compound & space group & case & theory & remark & result \\
\hline
TaNb3C2N2 & P-6m2 & - & HSE06 & - & density of states within about 0.4 eV of the Fermi level 0.322 states/eV per atom \\
Ta2V3Ni & R-3m & neutral Ta antisite on the Ni site, 24-atom cell & r2SCAN & - & density of states within about 0.4 eV of the Fermi level 0.914 states/eV per atom \\
BaPtGa3 & C2/c & - & HSE06 & - & density of states within about 0.4 eV of the Fermi level 0.342 states/eV per atom \\
Cd4SSe3 & C2/m & neutral H interstitial, 32-atom cell & PBEsol & doubtful: it relaxed to a cell whose proportions differ from the given one's by over 8% & density of states within about 0.4 eV of the Fermi level 0.080 states/eV per atom \\
Pt6Cu5As & Immm & - & r2SCAN & - & density of states within about 0.4 eV of the Fermi level 0.433 states/eV per atom \\
Cu6Zn5Ge & P2/m & - & BEEF-vdW & - & density of states within about 0.4 eV of the Fermi level 0.258 states/eV per atom \\
CaMgScWO6 & Cm & - & r2SCAN & - & density of states within about 0.4 eV of the Fermi level 0.425 states/eV per atom; highest zone-centre vibration of the computed cell 789.2 cm⁻¹; energy of mixing from Ca2ScWO6 and Mg2ScWO6 in the C2/m structure 16.83 meV/atom \\
Co2AuS4 & I41/amd & Mg substituting for Co, 1 in 8 & PBEsol & - & density of states within about 0.4 eV of the Fermi level 0.541 states/eV per atom \\
YSe5 & Cmcm & - & HSE06+D3(BJ) & - & density of states within about 0.4 eV of the Fermi level 0.340 states/eV per atom \\
HfZrPt12In2 & I4/mmm & +1.5% biaxial strain in the (110) plane & mBEEF & - & density of states within about 0.4 eV of the Fermi level 0.481 states/eV per atom \\
Cd5SnSe4Te2 & Pmm2 & on the lattice of Hg5SnSe4Te2 & r2SCAN & - & density of states within about 0.4 eV of the Fermi level 0.236 states/eV per atom \\
InAl2NAs2 & Cm & S-for-N substitution, 1 in 6 & PBEsol & - & density of states within about 0.4 eV of the Fermi level 0.101 states/eV per atom \\
BaAg2AlSe4 & I222 & - & PBEsol & - & density of states within about 0.4 eV of the Fermi level 0.306 states/eV per atom \\
Hf3ZrC2N2 & C2/m & neutral Hf vacancy (next to 3 C and 3 N), 32-atom cell & PBEsol & - & density of states within about 0.4 eV of the Fermi level 0.184 states/eV per atom \\
ZrRhAl5 & P4/mmm & Zn substituting for Al (12-fold site), 2.5% Zn & MS-PBEl & - & density of states within about 0.4 eV of the Fermi level 0.303 states/eV per atom \\
Ta3NbW2Ru2 & Pmm2 & - & optB88-vdW & - & density of states within about 0.4 eV of the Fermi level 0.562 states/eV per atom \\
ZrAuAl & Amm2 & - & r2SCAN & doubtful: the cells may differ in a second way, such as a distortion that only some of them made, so their differences needn't come from the stated change & density of states within about 0.4 eV of the Fermi level 0.559 states/eV per atom \\
Sc4Fe4Si3Ge & Pm & - & HSEsol & doubtful: a missing or small moment may come from starting with too little spin, or none & density of states within about 0.4 eV of the Fermi level 0.615 states/eV per atom \\
Ca2MgZn3 & R-3m & neutral interstitial Zn, 24-atom cell & HSEsol & - & density of states within about 0.4 eV of the Fermi level 0.419 states/eV per atom \\
Ag6GaAl & P4/mmm & neutral O interstitial, 32-atom cell & PBEsol & - & density of states within about 0.4 eV of the Fermi level 0.277 states/eV per atom \\
SrNiSi & P4/nmm & neutral Ni vacancy, 24-atom cell & HSE06 & - & density of states within about 0.4 eV of the Fermi level 0.447 states/eV per atom \\
Sr3AlO & Pm-3m & - & r2SCAN+rVV10 & - & density of states within about 0.4 eV of the Fermi level 0.668 states/eV per atom \\
TiNb2Ru6Al3 & I4/mmm & neutral Ru vacancy (next to 4 Al and 4 Nb), 24-atom cell & revTPSS & - & density of states within about 0.4 eV of the Fermi level 0.409 states/eV per atom \\
RhFeNi2O6 & R3 & R3 order with 50% unlike pairs & r2SCAN & - & density of states within about 0.4 eV of the Fermi level 0.342 states/eV per atom; spin polarisation near the Fermi level 89.96 %; largest spin moment on one atom 4.000 μB; energy relative to the R3 order with 100% unlike pairs 3.740 meV/atom \\
Ti2Al & I4/mmm & neutral Al vacancy, 27-atom cell & vdW-DF3-opt2 & - & density of states within about 0.4 eV of the Fermi level 0.914 states/eV per atom \\
ZrTiPd14 & P4/mmm & neutral Pd vacancy (site 2 of 5), 32-atom cell & r2SCAN-L & - & density of states within about 0.4 eV of the Fermi level 0.962 states/eV per atom \\
4Hc-TaSe2 & P6_3mc & - & r2SCAN+rVV10+SOC & - & density of states within about 0.4 eV of the Fermi level 0.610 states/eV per atom \\
NbSe & P-6m2 & - & r2SCAN & - & density of states within about 0.4 eV of the Fermi level 0.637 states/eV per atom \\
LaScGa2 & Cmmm & - & vdW-DF2 & - & density of states within about 0.4 eV of the Fermi level 0.778 states/eV per atom \\
C4H12AuN2O6 & C2/c & - & HSE06+D3(BJ) & - & density of states within about 0.4 eV of the Fermi level 0.110 states/eV per atom \\
MoAlN2 & P3m1 & C-for-N substitution (next to 3 Al and 1 Mo), 12.5% C & r2SCAN & - & density of states within about 0.4 eV of the Fermi level 0.553 states/eV per atom \\
Zr2Cu2GeSiSb2 & P-4m2 & - & HISS & - & density of states within about 0.4 eV of the Fermi level 0.153 states/eV per atom \\